DFT results

When MgZnS2 (P-4m2) is calculated with DFT-r2SCAN, the electron Fröhlich coupling constant is 0.719, the e⁻ polaron binding energy is 34 meV, the e⁻ polaron eff. mass is 0.27 m0, the hole Fröhlich parameter α<sub>h</sub> is 1.58, the polaron binding energy E<sub>p</sub> (holes) is 75 meV and the m* (hole polaron) is 1.7 m0.

We ran DFT-r2SCAN on SrGaTaO5 (C2/c) and found that its electron Fröhlich coupling constant is 2.78, its e⁻ polaron binding energy is 197 meV, its e⁻ polaron eff. mass is 1.5 m0, its hole Fröhlich parameter α<sub>h</sub> is 5.40, its polaron binding energy E<sub>p</sub> (holes) is 401 meV and its average energy of the polar longitudinal-optic modes is 68 meV.

We ran DFT-r2SCAN on Ba7Ti(BO3)6 (R-3) and found that its electron Fröhlich coupling constant is 20.9 and its average energy of the polar longitudinal-optic modes is 50 meV.

We ran DFT-r2SCAN on Li4Al3Ge3O12I (P-43n) and found that its electron Fröhlich coupling constant is 1.97, its e⁻ polaron binding energy is 134 meV, its e⁻ polaron eff. mass is 0.69 m0 and its average energy of the polar longitudinal-optic modes is 66 meV.